DFT results

Calculations on PbK6F8 (R-3) with DFT-r2SCAN yield a K 3p PDOS per atom integrated over occupied states of 6.0, a DOS-weighted average of E − E_VBM over occupied K 3p states of -11.28 eV, a Pb 6s PDOS per atom integrated over occupied states of 1.8, a DOS-weighted average of E − E_VBM over occupied Pb 6s states of -4.67 eV, a Pb 6p PDOS per atom integrated over occupied states of 0.7 and a DOS-weighted average of E − E_VBM over occupied Pb 6p states of -3.00 eV. With r²SCAN+rVV10 and r²SCAN, we obtain for BiF5 (C2/c) an αe of 4.54, an electron polaron binding energy of 163 meV, an electron polaron effective mass of 2.9 mₑ and a ⟨ħω_LO⟩ of 34 meV.